| Formula | Symmetry | System | Theory | Remark | Result |
|---|---|---|---|---|---|
| Mo2S5 | C2 | - | r2SCAN+rVV10 | - | volume 20.2 Å³/atom |
| monoclinic SrBiO<sub>2</sub>(NO<sub>3</sub>) | #8 | electrons in the conduction band | HSE06+SOC | - | Seebeck coefficient at 600 K (doping 1e+18 per cm³) -688 μV/K; Seebeck coefficient at 600 K (doping 1e+19 per cm³) -489 μV/K; Seebeck coefficient at 600 K (doping 1e+20 per cm³) -294 μV/K; Seebeck coefficient at 600 K (doping 1e+21 per cm³) -120 μV/K |
| monoclinic RbScSiO<sub>4</sub> | #11 | - | r2SCAN | - | volume 14.9 Å³/atom |
| monoclinic SrTa<sub>2</sub>O<sub>6</sub> | #12 | - | r2SCAN | - | rms displacement along one axis at 0 K (Sr) 0.042 Å; rms displacement along one axis at 0 K (Ta) 0.028 Å; rms displacement along one axis at 0 K (O) 0.057 Å |
| CrB-type ScSi | - | - | GAM | without LO-TO splitting | highest zone-center phonon frequency 484 cm-1 |
| Fm-3m Ca(100) on Cmcm AgCuS(010), fit 3 | - | - | r2SCAN+rVV10 | - | shortest distance across 2.73 Å; interface dipole -1.77 eV |
| monoclinic HfSe<sub>3</sub> | #11 | - | evGW0 from r2SCAN | - | least direct gap by evGW0 1.66 eV |
| o-HfO<sub>2</sub> | #29 | Sr<sub>Hf</sub>–Ta<sub>Hf</sub> complex | r2SCAN | the host may rearrange around Sr_Hf–Ta_Hf(+2); the host may rearrange around Sr_Hf–Ta_Hf(+1) | transition level above valence band (+2/+1) -0.07 eV |
| monoclinic Fe<sub>3</sub>O<sub>4</sub>F<sub>2</sub> | #12 | - | r2SCAN+U | - | elastic constant (C46) 27.8 GPa |
| cubic Laves phase LaAl2 | Fd-3m | - | vdW-DF3-opt2 | - | elastic constant C33 143 GPa; elastic constant C44 41.2 GPa; elastic constant C66 41.2 GPa |
| KZn₂(BO₃)Cl₂ | R32 | point defect V(B) | HSE06 | - | transition level above valence band (-1/-2) 3.25 eV; transition level below conduction band (-1/-2) 2.34 eV; transition level above valence band (-2/-3) 4.74 eV; transition level below conduction band (-2/-3) 0.85 eV |
| SrPbLa₂Ni₂Ru₂O₁₂ | P1 | - | HSE06 | - | computed least direct gap 2.26 eV |